First-principles data

B12LaY (space group Fm-3m, No. 225) by DFT (r2SCAN) -> mean La Bader volume 19.4 Å^3, mean Y Bader volume 15.4 Å^3, mean B Bader volume 8.8 Å^3
BiCrF8Na2 (space group Cmmm, No. 65) by r2SCAN+U -> mean Na Bader volume 8.0 Å^3, mean Bi Bader volume 18.4 Å^3, mean Cr Bader volume 7.6 Å^3, mean F Bader volume 16.2 Å^3
BiOSc2 (space group P4/nmm, No. 129) by DFT (r2SCAN) -> mean Sc Bader volume 11.3 Å^3, mean Bi Bader volume 39.9 Å^3, mean O Bader volume 12.4 Å^3
Cu2Ga2Ni5 (space group C2/m, No. 12) by DFT (r2SCAN) -> mean Ni Bader volume 11.2 Å^3, mean Cu Bader volume 11.3 Å^3, mean Ga Bader volume 11.7 Å^3
CoCrSe2 (space group Pmm2, No. 25) by r2SCAN+rVV10 -> mean Co Bader volume 13.4 Å^3, mean Cr Bader volume 11.9 Å^3, mean Se Bader volume 28.5 Å^3
Cr2NiO6 (space group P-1, No. 2) by r2SCAN+U -> mean Ni Bader volume 9.6 Å^3, mean Cr Bader volume 7.0 Å^3, mean O Bader volume 13.5 Å^3
B2CsO6Ta (space group Pmn2_1, No. 31) by DFT (r2SCAN) -> mean Cs Bader volume 34.3 Å^3, mean Ta Bader volume 9.0 Å^3, mean B Bader volume 1.8 Å^3, mean O Bader volume 16.6 Å^3
BaPtY (space group P4/nmm, No. 129) by DFT (r2SCAN) -> mean Ba Bader volume 32.9 Å^3, mean Y Bader volume 17.9 Å^3, mean Pt Bader volume 43.4 Å^3